DFT results

At the r2SCAN meta-GGA level, Eu2BrClF2 [P4mm, no. 99] shows a highest phonon frequency of 359 cm-1, a highest longitudinal phonon frequency at gamma of 359 cm-1, a mean phonon frequency of 158 cm-1, a Debye temperature of the mean phonon frequency of 304 K, a widest phonon gap of 18 cm-1 and a zero point energy of 29.4 meV/atom.
According to r2SCAN meta-GGA, high-pressure orthorhombic FeP4 has a highest phonon frequency of 527 cm-1, a highest longitudinal phonon frequency at gamma of 527 cm-1, a mean phonon frequency of 336 cm-1, a Debye temperature of the mean phonon frequency of 644 K, a widest phonon gap of 17 cm-1 and a zero point energy of 62.5 meV/atom.
According to r2SCAN meta-GGA, K2SnS6O21 [P-3, no. 147] has a highest phonon frequency of 1437 cm-1 and a highest longitudinal phonon frequency at gamma of 1437 cm-1.
According to r2SCAN meta-GGA, CaSc2S4 [Pnma, no. 62] has a highest phonon frequency of 418 cm-1, a highest longitudinal phonon frequency at gamma of 418 cm-1, a mean phonon frequency of 216 cm-1, a Debye temperature of the mean phonon frequency of 414 K, a widest phonon gap of 0 cm-1 and a zero point energy of 40.2 meV/atom.